Computed values

* ordered Ba0.25Ca0.75Pd2 (space group No. 156): r2SCAN meta-GGA absorption of a small sphere in water (400 to 700 nm) 17 μm²/μm³, absorption of a small sphere in water (700 to 1350 nm) 5.1 μm²/μm³
* NbPdAl (space group No. 107): r2SCAN meta-GGA absorption of a small sphere in water (400 to 700 nm) 12 μm²/μm³, absorption of a small sphere in water (700 to 1350 nm) 4.0 μm²/μm³
* ScZr2Zn (space group No. 139): r2SCAN meta-GGA absorption of a small sphere in water (400 to 700 nm) 17 μm²/μm³, absorption of a small sphere in water (700 to 1350 nm) 4.8 μm²/μm³
* Ta2RhSe6 (space group No. 12): r2SCAN+rVV10 absorption of a small sphere in water (400 to 700 nm) 8.1 μm²/μm³, absorption of a small sphere in water (700 to 1350 nm) 5.1 μm²/μm³
* Pt4ZnAl3 (space group I4/mmm): r2SCAN meta-GGA absorption of a small sphere in water (400 to 700 nm) 17 μm²/μm³, absorption of a small sphere in water (700 to 1350 nm) 7.4 μm²/μm³
* ZrIn (space group No. 141): r2SCAN meta-GGA absorption of a small sphere in water (400 to 700 nm) 14 μm²/μm³, absorption of a small sphere in water (700 to 1350 nm) 4.7 μm²/μm³
* Y4Cu3Bi8 (space group No. 115): r2SCAN+rVV10 absorption of a small sphere in water (400 to 700 nm) 14 μm²/μm³, absorption of a small sphere in water (700 to 1350 nm) 5.9 μm²/μm³
* Hf3Ru4Ge (space group No. 47): r2SCAN meta-GGA absorption of a small sphere in water (400 to 700 nm) 8.3 μm²/μm³, absorption of a small sphere in water (700 to 1350 nm) 3.5 μm²/μm³
* V2RhPd2 (space group No. 139): r2SCAN meta-GGA absorption of a small sphere in water (400 to 700 nm) 9.5 μm²/μm³, absorption of a small sphere in water (700 to 1350 nm) 3.2 μm²/μm³
* Hf3Pd2AuAl3 (space group No. 189): r2SCAN meta-GGA absorption of a small sphere in water (400 to 700 nm) 14 μm²/μm³, absorption of a small sphere in water (700 to 1350 nm) 3.9 μm²/μm³
* Hf2NiGeSi (space group No. 12): r2SCAN meta-GGA absorption of a small sphere in water (400 to 700 nm) 13 μm²/μm³, absorption of a small sphere in water (700 to 1350 nm) 5.3 μm²/μm³
* YHf3Ru4 (space group No. 166): r2SCAN meta-GGA absorption of a small sphere in water (400 to 700 nm) 12 μm²/μm³, absorption of a small sphere in water (700 to 1350 nm) 4.8 μm²/μm³
* CuMnSe2 (space group P-4m2): r2SCAN meta-GGA absorption of a small sphere in water (400 to 700 nm) 8.0 μm²/μm³, absorption of a small sphere in water (700 to 1350 nm) 29 μm²/μm³
* BaY4Ag5 (space group P4/mmm): r2SCAN meta-GGA absorption of a small sphere in water (400 to 700 nm) 30 μm²/μm³, absorption of a small sphere in water (700 to 1350 nm) 9.3 μm²/μm³
* Rh6SnSb (space group No. 225): r2SCAN meta-GGA absorption of a small sphere in water (400 to 700 nm) 9.3 μm²/μm³, absorption of a small sphere in water (700 to 1350 nm) 2.9 μm²/μm³
* CaAl (space group No. 59): r2SCAN meta-GGA absorption of a small sphere in water (400 to 700 nm) 19 μm²/μm³, absorption of a small sphere in water (700 to 1350 nm) 4.9 μm²/μm³
* YHfRh (space group No. 74): r2SCAN meta-GGA absorption of a small sphere in water (400 to 700 nm) 15 μm²/μm³, absorption of a small sphere in water (700 to 1350 nm) 5.6 μm²/μm³
* CaLaMg2 (space group No. 123): r2SCAN meta-GGA absorption of a small sphere in water (400 to 700 nm) 27 μm²/μm³, absorption of a small sphere in water (700 to 1350 nm) 6.3 μm²/μm³
* YMg11Au (space group C2/m): r2SCAN meta-GGA absorption of a small sphere in water (400 to 700 nm) 11 μm²/μm³, absorption of a small sphere in water (700 to 1350 nm) 3.1 μm²/μm³
* BaNiBiAs (space group No. 129): r2SCAN+rVV10 absorption of a small sphere in water (400 to 700 nm) 27 μm²/μm³, absorption of a small sphere in water (700 to 1350 nm) 3.8 μm²/μm³
* ScPt2Zn3 (space group No. 191): r2SCAN meta-GGA absorption of a small sphere in water (400 to 700 nm) 22 μm²/μm³, absorption of a small sphere in water (700 to 1350 nm) 5.4 μm²/μm³
* Fe2RhAu (space group I4/mmm): r2SCAN meta-GGA absorption of a small sphere in water (400 to 700 nm) 13 μm²/μm³, absorption of a small sphere in water (700 to 1350 nm) 5.1 μm²/μm³
* MgPd3In2 (space group No. 164): r2SCAN meta-GGA absorption of a small sphere in water (400 to 700 nm) 35 μm²/μm³, absorption of a small sphere in water (700 to 1350 nm) 1.5 μm²/μm³
* LaMgGaGe2 (space group No. 156): r2SCAN meta-GGA absorption of a small sphere in water (400 to 700 nm) 10 μm²/μm³, absorption of a small sphere in water (700 to 1350 nm) 3.3 μm²/μm³
* MgZrRhGa (space group No. 216): r2SCAN meta-GGA absorption of a small sphere in water (400 to 700 nm) 14 μm²/μm³, absorption of a small sphere in water (700 to 1350 nm) 5.4 μm²/μm³
* Fe3Cu (space group Cmmm): r2SCAN meta-GGA absorption of a small sphere in water (400 to 700 nm) 18 μm²/μm³, absorption of a small sphere in water (700 to 1350 nm) 5.3 μm²/μm³
* MnIr3 (space group No. 139): r2SCAN meta-GGA absorption of a small sphere in water (400 to 700 nm) 7.7 μm²/μm³, absorption of a small sphere in water (700 to 1350 nm) 2.9 μm²/μm³
* MgPtGe2 (space group No. 63): r2SCAN meta-GGA absorption of a small sphere in water (400 to 700 nm) 12 μm²/μm³, absorption of a small sphere in water (700 to 1350 nm) 4.6 μm²/μm³
* MnCoRhZn (space group No. 216): r2SCAN meta-GGA absorption of a small sphere in water (400 to 700 nm) 12 μm²/μm³, absorption of a small sphere in water (700 to 1350 nm) 4.3 μm²/μm³
* CaMgAu6 (space group No. 25): r2SCAN meta-GGA absorption of a small sphere in water (400 to 700 nm) 31 μm²/μm³, absorption of a small sphere in water (700 to 1350 nm) 2.6 μm²/μm³
* Ni9ZnSi2 (space group P4/mmm): r2SCAN meta-GGA absorption of a small sphere in water (400 to 700 nm) 16 μm²/μm³, absorption of a small sphere in water (700 to 1350 nm) 2.7 μm²/μm³
* Ca2AgZn2P3 (space group No. 194): r2SCAN meta-GGA absorption of a small sphere in water (400 to 700 nm) 4.1 μm²/μm³, absorption of a small sphere in water (700 to 1350 nm) 0.43 μm²/μm³